Computed values

We ran r²SCAN+U on double perovskite Ba2NiMoO6 [Fm-3m] and found that its epitaxial strain on sapphire(0001) (best symmetry-preserving lattice match) is 13.4 %, its minimal coincident interface area (MCIA) with sapphire(0001) within 2% strain is 85 Å², its ε_misfit for the best simple lattice match to Co(0001) without symmetry breaking is 13.4 % and its epitaxial strain on sapphire(0001) (best simple lattice match) is 13.4 %.